DFT results

We ran PET-OMAD-S (machine-learned potential) on NbNiCuAl (space group No. 216) and found that its volume of the conventional unit cell is 214.2 Å³, its number of formula units Z is 4 and its volume per atom is 13.39 Å³. When CsAgH2Cl4 (space group No. 23) is calculated with r2SCAN+rVV10, the cell volume is 403.2 Å³ and the number of atoms in the cell is 16. We ran r2SCAN+rVV10 on GeS2 (space group P-3m1) and found that its cell volume is 179.3 Å³ and its number of formula units Z is 3. When scheelite-type ScVO4 is calculated with PBEsol, the unit cell volume (Z = 4) is 246.7 Å³ and the volume per atom is 10.28 Å³. When WSSe (space group No. 160) is calculated with LDA, the unit cell volume (hexagonal axes, 9 atoms) is 164.7 Å³. When AgNO3 (space group No. 160) is calculated with r2SCAN+rVV10, the conventional cell volume (hexagonal axes, Z = 3) is 176.5 Å³. When SrPdBr6 (space group No. 166) is calculated with rev-vdW-DF2, the unit cell volume (hexagonal axes, 24 atoms) is 775.4 Å³ and the volume per atom is 32.31 Å³. When CaCdGe (space group No. 129) is calculated with PBEsol, the unit-cell volume is 138.1 Å³ and the number of atoms in the cell is 6. When Sr4BaZn (space group No. 123) is calculated with WC, the unit-cell volume (Z = 1) is 245.7 Å³. We ran r2SCAN on NaLiRh5Au5In20 (space group No. 8) and found that its unit-cell volume is 2733 Å³ and its number of atoms in the cell is 128. We ran PBE on CdMgW2O8 (space group No. 3) and found that its cell volume (12 atoms) is 146.6 Å³ and its volume per atom is 12.22 Å³. When Er2Cu2In (space group No. 127) is calculated with r2SCAN, the volume of the conventional unit cell is 202.6 Å³, the number of atoms in the cell is 10 and the volume per atom is 20.26 Å³.